PdSe2(001) (Pbca) contacted by Ni3P(110) (I-4)
functional: r2SCAN+rVV10 with HSE06 band edges
remark: this method failed a lab check: a barrier's change between two metals on one substrate
Schottky barrier to the valence band: 0.35 eV

orthorhombic Sr2MgSb2 (space group Cmc2_1, No. 36), Sb-site O, site 4a at 0 0.17 0.74
functional: r2SCAN+rVV10 with HSE06 band edges
luminescence band width at 300 K for capture of a hole by the defect with charge 0: 0.36 eV

tetragonal RbBa2IrO4 (space group I4/mmm, No. 139)
functional: r2SCAN
magnetic moment: 0.00 μ_B/atom

trigonal La2Au6Zn (space group P-3m1, No. 164)
functional: r2SCAN
calculated bandgap energy: 0.00 eV

cubic ordered PdAl0.75In1.25 (space group P-43m, No. 215)
functional: PBEsol
V/N: 19.9 Å3/atom

monoclinic Pd5B (space group C2/m, No. 12)
functional: r2SCAN
magnetic moment: 0.00 μ_B/atom

monoclinic Ta2VO6 (space group C2/m, No. 12)
functional: r2SCAN+rVV10
formation energy per atom: -2.90 eV per atom

PbB2O3F2 (space group P31m)
functional: r2SCAN
remark: without LO-TO splitting
top zone-centre optical mode: 1007 cm^-1